| Formula | Space group | Theory | Result | experiment |
|---|---|---|---|---|
| IrTaO4 | P21212 | r²SCAN | calculated density 10.98 g/cm3; crystal binding energy relative to isolated atoms 6.46 eV per atom | - |
| tetragonal LiPdTe | P4/nmm | r2SCAN+rVV10 | calculated density 6.98 g/cm3; crystal binding energy relative to isolated atoms 3.53 eV per atom; total density of states (TDOS) at E_F 0.509 per eV per atom | - |
| cubic KO2Y | Fd-3m | r²SCAN | calculated density 4.24 g/cm3; formation energy ΔE_cp relative to the most competing phases 48 meV/atom; crystal binding energy relative to isolated atoms 5.63 eV per atom | - |
| tetragonal Ce2Ir4PSi3 | P4mm | GGA-PBE | calculated density 11.52 g/cm3; formation energy ΔE_cp relative to the most competing phases 26 meV/atom; crystal binding energy relative to isolated atoms 6.54 eV per atom; total density of states (TDOS) at E_F 0.82 per eV per atom | - |
| scheelite-type calcium tungstate | - | rev-vdW-DF2 | calculated density 6.11 g/cm3; formation energy ΔE_cp relative to the most competing phases -119 meV/atom | density 6.1 g/cm³ (scheelite, synthetic) |
| Ag | Fm-3m | GGA-PBEsol | calculated density 10.76 g/cm3; mean nearest-neighbor separation 2.866 Å; lattice parameter along the a axis 4.053 Å; ⟨d_NN⟩ (Ag site, 12-fold coordination) 2.866 Å | density 10.5 g/cm³ (bulk), a = 4.086 Å (fcc, 298 K) |
| SrGe2 | Pnma | r²SCAN | calculated density 4.76 g/cm3; formation energy ΔE_cp relative to the most competing phases 16 meV/atom; crystal binding energy relative to isolated atoms 3.74 eV per atom | - |
| tetragonal BeSiTh | P4/nmm | r2SCAN+rVV10 | calculated density 7.95 g/cm3; formation energy ΔE_cp relative to the most competing phases 309 meV/atom; crystal binding energy relative to isolated atoms 5.40 eV per atom; total density of states (TDOS) at E_F 0.54 per eV per atom | - |
| tetragonal Al2As4Cs2V | P4_2/mcm | r2SCAN+rVV10 | calculated density 4.39 g/cm3; crystal binding energy relative to isolated atoms 3.57 eV per atom; total density of states (TDOS) at E_F 0.125 per eV per atom | - |
| orthorhombic MgSe4Zn3 | Pmn2_1 | r²SCAN | calculated density 4.71 g/cm3; formation energy ΔE_cp relative to the most competing phases 12 meV/atom; crystal binding energy relative to isolated atoms 3.02 eV per atom | - |
| hexagonal BeMgSi | P6_3/mmc | GGA-PBE | calculated density 2.18 g/cm3; formation energy ΔE_cp relative to the most competing phases 91 meV/atom; crystal binding energy relative to isolated atoms 3.25 eV per atom; total density of states (TDOS) at E_F 0.16 per eV per atom | - |
| tetragonal N2YZr | I4_1/amd | r²SCAN | calculated density 6.56 g/cm3; formation energy ΔE_cp relative to the most competing phases 40 meV/atom; crystal binding energy relative to isolated atoms 6.78 eV per atom; total density of states (TDOS) at E_F 0.25 per eV per atom | - |
| triclinic Ba2K2O12W3 | P1 | GGA-PBEsol | calculated density 4.71 g/cm3 | - |
| C15 TiFe2 | Fd-3m | GGA-PBE | calculated density 6.89 g/cm3; formation energy ΔE_cp relative to the most competing phases -19 meV/atom; crystal binding energy relative to isolated atoms 5.34 eV per atom; total density of states (TDOS) at E_F 1.02 per eV per atom | - |
| Ce3BiO4Cl4 | Pmm2 | r2SCAN+U | calculated density 6.04 g/cm3; formation energy ΔE_cp relative to the most competing phases -4 meV/atom | - |
| tetragonal BGaP2 | P-4m2 | GGA-PBEsol | calculated density 3.824 g/cm3; mean nearest-neighbor separation 2.103 Å; lattice parameter along the a axis 3.472 Å; cell parameter along the c axis 5.131 Å; ⟨d_NN⟩ (B site, 4-fold coordination) 2.041 Å | - |